Calculated properties

MgMnInO4 (P4122)
functional: HSE06
maximum magnitude of the atomic-sphere moment μ(Mn): 3.38 μB

titanium monoantimonide (P213), (110) slab
functional: r²SCAN
WF: 4.54 eV

Sc2TeSe (R-3m), (11-20) slab, 13.8 Å thin film
functional: HISS
WF: 3.06 eV

BaSc2F8 (C2/m)
functional: r²SCAN
CBM effective mass: 6.10 m_0

chlorobenzoic acid (P21)
functional: r2SCAN+rVV10 shifted to the HSE06 gap
static index of refraction (electronic only): 1.85
high-frequency dielectric constant: 3.41
index of refraction at 589 nm: 1.92
long-wavelength refractive-index anisotropy: 0.459
birefringence at a wavelength of 589 nm: 0.529
reciprocal dispersive power: 14

MgFe(CO3)2 (P-1)
functional: HSE06
high-frequency dielectric constant: 2.90
refractive index n: 1.70
n_max − n_min: 0.210
R (below Eg): 0.068
electronic polarizability volume: 8.82 Å³ per formula unit

Ba3(BO3)P (P63/mmc), lanthanum substituting for barium (La_Ba), Wyckoff 2b, (x, y, z) = (0, 0, 0.25)
functional: r2SCAN with HSE06 band edges
remark: further charges may be stable
donor level (+/0) below Ec: 0.06 eV

C16H32N6NiO14 (P-1)
functional: r2SCAN+rVV10
Vzz at the Ni nucleus: -3.87 ×10²¹ V/m²
η of the EFG at Ni: 0.57
unsigned quadrupole coupling constant (QCC) of Ni: 15.2 MHz
frequency of the uppermost Ni NQR line: 7.99 MHz

NiIr2Se5 (Cmcm)
functional: r2SCAN+rVV10
bulk layer spacing d: 6.13 Å
closest interlayer contact distance: 3.56 Å

Ti4GeSi7 (P4mm)
functional: LDA
remark: doubtful: it includes the strain energy of another functional's geometry
E_f: -0.45 eV/atom

Zr6PtIn2 (P-62m)
functional: r²SCAN
Zr 4d contribution to N(EF) in states per eV per Zr atom: 0.99
Pt 5d contribution to N(EF) in states per eV per Pt atom: 0.16
In 5s contribution to N(EF) in states per eV per In atom: 0.019
In 5p contribution to N(EF) in states per eV per In atom: 0.28

Ni4IrCu4 (I4/mmm)
functional: r2SCAN+SOC
Ni orbital moment for magnetization along the c axis: 0.043 μB
Cu orbital moment for magnetization along the c axis: -0.004 μB
Cu orbital magnetic moment (spin quantization axis along a): 0.002 μB

Co2Sb2O5 (P21/c)
functional: r2SCAN+U+rVV10
max. atomic moment: 2.48 μB
saturation magnetisation μ_0M_s: 0.00 T
energy of the lowest non-ferromagnetic order relative to the ferromagnetic state: -56 meV per magnetic atom

HP2-silicon disulfide
functional: r²SCAN
phonon free energy at 50 K: 56 meV/atom
phonon free energy at 100 K: 54 meV/atom
phonon free energy at 200 K: 42 meV/atom
phonon free energy at 298 K: 22 meV/atom
phonon free energy at 600 K: -79 meV/atom
phonon free energy at 1000 K: -268 meV/atom

Zr3Pd4Bi4 (I-42m)
functional: r²SCAN
ΔE_hull: 0.0 meV/atom
E_coh per atom: 4.47 eV/atom
D_calc: 9.54 g/cc
formation enthalpy with spin-orbit coupling: -0.555 eV/atom

UAgSn (P63/mmc)
functional: r²SCAN
net magnetization: 1.04 μ_B/atom

BaNiO2 (Cmcm)
functional: HSE06
calculated minimum vertical gap between the valence and conduction bands: 2.72 eV
calculated Eg (with SOC): 2.68 eV

CoTi2O2(PO4)2 (P21/c)
functional: HSE06
ω_max(Γ) in HSE06 without LO-TO splitting: 1166 cm⁻¹
HSE06 Raman efficiency of the most intense line above 50 cm⁻¹: 730.1 10⁻⁹ per cm and steradian
total Raman scattering efficiency above 50 cm⁻¹ (HSE06, LO modes excluded): 1511.1 10⁻⁹ per cm and steradian
area of the dominant Raman line normalised to that of the whole spectrum, from the HSE06 hybrid functional: 48 %
wavenumber of the most intense Raman band calculated with HSE06: 714 cm⁻¹

4H-tin disulfide, tellurium substituting for sulfur (Te_S) (site 2 of 2), on 1 of 16 sublattice sites
functional: r2SCAN+D3(BJ)
lattice parameter a: 3.686 Å
c-axis lattice parameter: 12.16 Å
average of the 3 shortest interatomic distances from the doping site: 2.845 Å
relative change in volume per atom: 3.535 %

junction between Ge and Ge0.21875Si0.78125, coherently strained to (001)-oriented Si0.75Ge0.25
functional: HSE06+SOC
conduction band offset (Ge0.21875Si0.78125 relative to Ge): -0.370 eV
valence band offset (Ge relative to Ge0.21875Si0.78125): 0.810 eV
calculated bandgap of Ge: 0.583 eV
calculated bandgap of Ge0.21875Si0.78125: 1.02 eV

LaMnTi2O6 (Pmn21)
functional: r²SCAN
bulk modulus K: 196 GPa

ScZr5Ru4 (P4/mmm), tantalum substituting for zirconium (Ta_Zr) (site 3 of 3), on 1 of 20 sublattice sites
functional: r²SCAN
electronic DOS in a window of about ±0.4 eV centered on the Fermi energy: 0.729 states/eV per atom

ScHf2Co4Si4 (Immm)
functional: r²SCAN
net magnetization: 0.15 μ_B/atom

Ag4Zn (I4/m)
functional: r2SCAN, quasi-harmonic to first order
mean linear thermal expansion coefficient at room temperature from r2SCAN: 21.6 ppm/K
average Grüneisen parameter at room temperature (r2SCAN): 2.71
thermal pressure coefficient αK_T at room temperature calculated with r²SCAN: 6.59 MPa/K